Computed values

Crystal, Space group, Case, observed, Functional, Remark, Result
C₂₄H₂₀N₄, I4̄2m, -, -, r²SCAN+rVV10, -, distance to the next valence band 0.34 eV
YNiGa3, Pnma, -, -, r²SCAN, -, unscreened plasma energy of free electrons 3.69 eV; least unscreened plasma energy over polarisations 2.29 eV; lowest plasmon 14.51 eV; sunlight absorbed by an opaque piece 43 %; daylight through a 10 nm film 22 %; width of hyperbolic range 0.00 eV
β-MnS, F4̄3m, -, "MnS (alabandite, Fm-3m): bulk modulus = 72 GPa (powder, isothermal, static compression)", r²SCAN, -, bulk modulus 60 GPa
LaCN₂F, Cmcm, "(100) surface, thickness t = 5.8 Å", -, r²SCAN, -, surface ionization energy 4.92 eV
PbTaNbV₂O₁₁, R3m, "(0001) in-plane biaxial strain of +2%, no out-of-plane cell relaxation", -, GGA-PBEsol, doubtful, hole mass (harmonic mean over directions) 2.153 m_e
Pt3Cd, Pm-3m, -, -, r²SCAN, -, "electrons per atom (filled shells, Pt 5d) 9.1; band centre from the Fermi level (filled shells, Pt 5d) -3.03 eV; electrons per atom (filled shells, Cd 4d) 10; band centre from the Fermi level (filled shells, Cd 4d) -8.89 eV"
rock-salt MgSe, Fm3̄m, "substitutional bismuth on the selenium site, substituted fraction x = 1/27", -, r²SCAN, -, substitution energy 4.25 eV
IrNi12Ga3, P4/mmm, -, -, MACE-MPA-0 (machine-learned potential), -, formation energy -0.21 eV per atom
Mg₈Cu₂AlZn, P422, -, -, SevenNet-l3i5 (machine-learned potential), -, lowest optical phonon at the zone centre (negative if imaginary) 91.09 cm⁻¹
C₈H₁₆Cl₂N₂OPtS, P1̄, -, -, r²SCAN+rVV10, -, mean Bader charge (N) -1.34 e; mean Bader charge (H) 0.06 e; mean Bader charge (Pt) 0.64 e; mean Bader charge (C) 0.26 e; mean Bader charge (O) -1.34 e; mean Bader charge (S) 1.43 e
YAcFe₂O₆, Cm, -, -, r²SCAN+U, -, net magnetic moment 0.00 μB per atom
Rb₂PuO₃, C2/m, -, -, r²SCAN+U, -, mean Bader charge (Rb) 0.81 e; mean Bader charge (Pu) 2.37 e; mean Bader charge (O) -1.33 e
Cu₃PtO₆, P1, -, -, r²SCAN+U, -, states at the Fermi level per eV per atom of its element (Cu 3d) 0.11; states at the Fermi level per eV per atom of its element (Pt 5d) 0.25; states at the Fermi level per eV per atom of its element (O 2p) 0.14
Ba₃InS₄Cl, I4/mcm, -, -, optB88-vdW, -, formation energy -1.99 eV per atom
ordered Mg₀.₅Cd₀.₅Te, Pm, -, -, r²SCAN+rVV10, -, elastic constant (C44) 9.1 GPa; elastic constant (C55) 7.5 GPa; elastic constant (C66) 10.6 GPa; elastic constant (C15) 3.3 GPa; elastic constant (C25) -3.5 GPa; elastic constant (C35) -0.2 GPa
Eu₄Bi₂O, I4/mmm, -, -, HSE, -, theoretical gap of one spin 1.29 eV
monoclinic ZrO₂, -, complex of substitutional hafnium on the zirconium site and substitutional magnesium on the zirconium site, -, HSE, -, net spin moment (charge 0) 0 μB; net spin moment (charge -2) 0 μB
Pd₅SbAs, P4/mmm, -, -, r²SCAN, -, absorption of a small sphere in water (400 to 700 nm) 18 μm²/μm³; absorption of a small sphere in water (700 to 1350 nm) 6.3 μm²/μm³
NiCu5Al2, Pbam, -, -, r²SCAN, -, reflectance (450 nm) 49 %; reflectance (550 nm) 56 %; reflectance (633 nm) 67 %; reflectance (650 nm) 69 %
ordered Ba₀.₅Sr₂.₅Bi₂, C2/m, -, -, r²SCAN+rVV10, -, elastic constant (C46) 0.0 GPa
BN, F4̄3m, substitutional oxygen on the nitrogen site, -, PBE0, -, metastable transition level above valence band (+1/0) 5.82 eV; metastable transition level above valence band (0/-1) 5.77 eV
Zr₃Rh₂PdZnIn₂, Amm2, -, -, r²SCAN, -, interband ε2 (0.5 eV) 74; interband ε2 (0.75 eV) 33; interband ε2 (1 eV) 30; interband ε2 (1.25 eV) 21; interband ε2 (1.5 eV) 21; interband ε2 (2 eV) 24
fresnoite-type (NH₄)₂V₃O₈, -, -, -, r²SCAN+U+rVV10, -, gap slope with pressure -21.6 meV/GPa; theoretical gap slope with log volume 0.71 eV; theoretical least direct gap slope with log volume 0.74 eV; log moment slope with log volume 0.07; hydrostatic bulk modulus 32.9 GPa
K₂PdS₃, C2/m, -, -, r²SCAN+rVV10, -, volume 23.0 Å³ per atom